First-principles data

Within PBEsol+DMFT, orthorhombic Au3Pd [Fmmm, no. 69] is found to have an electronic heat capacity coefficient γ of 2.756 mJ/(mol K²).

cubic CaMg3Te4 [Pm-3m, no. 221] was studied in GGA-PBEsol, where its mean linear thermal expansion coefficient at 300 K equals 19.90 10⁻⁶/K, its mean Grüneisen parameter at 300 K equals 1.911, its heat capacity at constant pressure at 300 K equals 199.20 J/(mol K) and its entropy at 298.15 K equals 329.44 J/(mol K).

Within r²SCAN+rVV10, rhombohedral Ag3PdCl8 [R-3m, no. 166] is found to have an energy above hull of 42 meV/atom, a cohesive energy of 2.64 eV/atom, a states at Fermi level of 0.62 per eV per atom, an unenhanced Sommerfeld coefficient of 17.6 mJ/(mol K²) and a density of 4.12 g/cm³.

Within r²SCAN, rhombohedral Am2ON [R-3m, no. 166] is found to have an energy above hull of 0.0 meV/atom, a cohesive energy of 5.16 eV/atom, a states at Fermi level of 0.62 per eV per atom, an unenhanced Sommerfeld coefficient of 5.88 mJ/(mol K²), a density of 13.43 g/cm³ and a formation energy with spin-orbit coupling of -2.148 eV/atom.

Within PBEsol+DMFT, orthorhombic VCo2B4 [Immm, no. 71] is found to have an electronic heat capacity coefficient γ of 7.196 mJ/(mol K²).

Within r²SCAN, hexagonal La3ScAs5 [P63/mcm, no. 193] is found to have an energy above hull of 97 meV/atom, a cohesive energy of 4.84 eV/atom, a states at Fermi level of 0.26 per eV per atom, an unenhanced Sommerfeld coefficient of 5.58 mJ/(mol K²) and a density of 6.41 g/cm³.

trigonal TaNb2MoCo8 [P3m1, no. 156] (at a pressure of 2.5 GPa) was studied in PBEsol+DMFT, where its electronic heat capacity coefficient γ equals 65.20 mJ/(mol K²).

Within PBEsol+DMFT, hexagonal Fe3Sn [P63/mmc, no. 194] (+1% [1-100] uniaxial strain) is found to have an electronic heat capacity coefficient γ of 146.00 mJ/(mol K²).

Na3FeSn3S8 [R-3m] was studied in r²SCAN, where its energy above hull equals 43 meV/atom, its cohesive energy equals 3.54 eV/atom, its states at Fermi level equals 0.20 per eV per atom, its unenhanced Sommerfeld coefficient equals 7.0 mJ/(mol K²), its density equals 3.72 g/cm³ and its formation energy with spin-orbit coupling equals -0.780 eV/atom.

Within r²SCAN, trigonal CaAgAu2Zn2 [P-3m1, no. 164] is found to have an energy above hull of 8 meV/atom, a cohesive energy of 2.90 eV/atom, a states at Fermi level of 0.33 per eV per atom, an unenhanced Sommerfeld coefficient of 4.68 mJ/(mol K²), a density of 9.74 g/cm³ and a formation energy with spin-orbit coupling of -0.457 eV/atom.

Within r²SCAN, orthorhombic Mg5AgGa2 [Pbam, no. 55] is found to have an energy above hull of 43 meV/atom, a cohesive energy of 2.26 eV/atom, a states at Fermi level of 0.34 per eV per atom, an unenhanced Sommerfeld coefficient of 6.40 mJ/(mol K²) and a density of 3.96 g/cm³.

Ta2NbAu2 [I4/mmm] was studied in r²SCAN, where its energy above hull equals 0.0 meV/atom, its cohesive energy equals 6.02 eV/atom, its states at Fermi level equals 0.63 per eV per atom, its unenhanced Sommerfeld coefficient equals 7.40 mJ/(mol K²), its density equals 16.03 g/cm³ and its formation energy with spin-orbit coupling equals -0.202 eV/atom.